PBEsol run on B2ReTi2 in #127 finished: cell volume (10 atoms) = 109.2 Å³
r2SCAN run on Au2CdSe4Sn in #15 finished: cell volume = 867.8 Å³, number of formula units Z = 4
PBEsol run on AuZr4 in #12 finished: cell volume = 209.8 Å³, number of atoms in the cell = 10
rVV10 run on CS2 in #62 finished: cell volume (Z = 4) = 299.9 Å³